formula & symmetry & theory & magnetization M [μB/atom] \\
\hline
monoclinic Ir$_2$Si$_3$ & P2$_1$/c & r2SCAN meta-GGA & 0.00 \\
tetragonal Cd$_4$Te$_2$SeS & I$\bar{4}$2m & r2SCAN meta-GGA & 0.00 \\